SrIrAuGa2 in P4/nmm, #129 by r2SCAN meta-GGA -> energy above the convex hull 41 meV atom⁻¹, E_coh 4.23 eV atom⁻¹, DOS at the Fermi level 0.47 per eV per atom, bare Sommerfeld coefficient 5.55 mJ/(mol K²), ρ_calc 10.11 g/cc, energy of formation including the spin-orbit interaction -0.617 eV atom⁻¹